Computed values

Task: estimate the GGA-PBEsol result for Sr3Ga2SnGe (Imm2).
Answer: unit cell volume (14 atoms) 396.8 Å³ and volume per atom 28.35 Å³

Task: estimate the r2SCAN+rVV10 result for Cs2Ge3I8 (C2/m).
Answer: unit-cell volume (Z = 2) 1166 Å³ and volume per atom 44.86 Å³

Q: What does r²SCAN give for Zr8N5 (P-4m2)?
A: The volume of the conventional unit cell is 194.6 Å³ and the number of formula units Z is 1.

Task: estimate the r2SCAN+U result for vanadium(III) oxyfluoride (VOF) (P41212).
Answer: cell volume V (12 atoms) 131.9 Å³ and volume per atom 10.99 Å³

Q: What does rev-vdW-DF2 give for mercury(II) amidochloride (Hg(NH2)Cl) (Pmma)?
A: The volume of the unit cell (Z = 2) is 152.3 Å³.

Task: estimate the r²SCAN result for Mn4FeCo7Si4 (Amm2).
Answer: volume of the conventional unit cell 347.2 Å³ and number of atoms in the cell 32

Task: estimate the HSE result for Ti2Pt2NiCuZn2 (P-4m2).
Answer: unit-cell volume (8 atoms) 112.1 Å³ and volume per atom 14.01 Å³

Task: estimate the Tersoff (force field) result for R8 Ge (R-3).
Answer: unit cell volume (hexagonal axes, 24 atoms) 502.1 Å³ and volume per atom 20.92 Å³

Task: estimate the r²SCAN result for NiGaGe (F-43m).
Answer: cell volume (12 atoms) 178.0 Å³

Q: What does r²SCAN give for CoIrSi (Pnma)?
A: The unit cell volume (12 atoms) is 146.4 Å³.

Task: estimate the LDA result for rubidium tetrachloromanganate(II) (Rb2MnCl4) (I4/mmm) (remark: not the ground state).
Answer: volume of the conventional unit cell (Z = 2) 373.2 Å³

Q: What does r2SCAN+rVV10 give for Ag2HgZn2 (P4/mbm)?
A: The volume of the unit cell is 167.6 Å³, the number of formula units Z is 2 and the volume per atom is 16.76 Å³.

Task: estimate the PBE+D3(BJ) result for strontium diazenide (SrN2) (I4/mmm).
Answer: cell volume V 90.56 Å³, number of atoms in the cell 6 and volume per atom 15.09 Å³

Q: What does rVV10 give for C2H8ClNOSi (P-1)?
A: The unit cell volume (Z = 2) is 292.9 Å³.

Q: What does r²SCAN give for Sc3MoN5 (R-3m)?
A: The cell volume V (hexagonal axes) is 1393 Å³, the number of formula units Z is 12 and the volume per atom is 12.90 Å³.

Q: What does r2SCAN+rVV10 give for BiMoS3 (P1)?
A: The cell volume is 1334 Å³, the number of formula units Z is 12 and the volume per atom is 22.24 Å³.

Task: estimate the LDA result for Ge3C5 (Cm).
Answer: cell volume 164.0 Å³ and number of atoms in the cell 16

Q: What does GGA-PBEsol give for InAs (P63/mmc)?
A: The conventional cell volume is 91.52 Å³ and the number of formula units Z is 2.

Task: estimate the GGA-PBEsol result for C15 Au2Na.
Answer: cell volume 484.8 Å³ and number of formula units Z 8

Task: estimate the r²SCAN result for Ga2Al3SiSb4 (C2).
Answer: conventional cell volume 555.2 Å³ and number of formula units Z 2

Q: What does GGA-PBE give for AgS2 (Pnnm)?
A: The volume of the unit cell (Z = 2) is 123.8 Å³.

Q: What does vdW-DF3-opt2 give for rock-salt niobium(IV) carbide (Fm-3m)?
A: The cell volume (8 atoms) is 89.28 Å³ and the volume per atom is 11.16 Å³.

Task: estimate the PBE+D4 result for wurtzite cadmium selenide.
Answer: unit cell volume (4 atoms) 115.0 Å³ and volume per atom 28.76 Å³

Task: estimate the r²SCAN result for Mo8Pd4CN5 (P-6m2).
Answer: unit cell volume 212.8 Å³, number of formula units Z 1 and volume per atom 11.82 Å³